Computed values

HSE06+D3 gives Sn2ZnO3 (space group Pmmn) a conventional cell volume of 210.1 Å³ and a number of formula units Z of 2.

r2SCAN predicts that Ca3Ni4Cu4 (space group I-43m) has a conventional cell volume of 373.1 Å³ and a number of formula units Z of 2.